Computed values

formula  space group  theory  result
Mg2In2Se5  No. 5  r²SCAN+rVV10  unit-cell volume 500.9 Å³; number of formula units Z 2
MgIr3B  No. 189  DFT-r2SCAN  cell volume V (15 atoms) 200.7 Å³; volume per atom 13.38 Å³